yttrium monocarbide in Cc; r2SCAN+rVV10; magnetization M: 0.00 μ_B/atom
NaGeWO5 in C2/c; r2SCAN+U; magnetization M: 0.00 μ_B/atom
Ca5CuO6 in C2/m; r2SCAN meta-GGA; magnetization M: 0.00 μ_B/atom
Li3Ti2V2O8 in C2/m; r2SCAN+U; magnetization M: 0.00 μ_B/atom